First-principles data

r²SCAN gives Ru₄SnB₂ [I4/mcm] a cell volume V (Z = 4) of 382.5 Å³ and a volume per atom of 13.66 Å³. GGA-PBE gives Pb₃GeSn₂ [P3m1] a unit-cell volume of 225.7 Å³ and a number of formula units Z of 1. PBE+D3 predicts that cadmium telluride (CdTe) has a volume of the conventional unit cell (8 atoms) of 275.0 Å³ and a volume per atom of 34.38 Å³. GFN1-xTB (tight binding) gives 2H-indium arsenide a conventional cell volume (4 atoms) of 112.4 Å³. r²SCAN gives Co₃PtH [Pm3̄m] a unit cell volume (Z = 1) of 49.75 Å³ and a volume per atom of 9.950 Å³. r²SCAN predicts that In₈PbSb [P4/m] has a unit cell volume of 271.9 Å³ and a number of formula units Z of 1. r2SCAN+rVV10 gives GeS₄ [P2₁/c] a unit cell volume (Z = 16) of 2081 Å³. MACE-MPA-0 (machine-learned potential) gives zinc selenate (ZnSeO₄) [Pnma] a cell volume of 322.1 Å³ and a number of atoms in the cell of 24.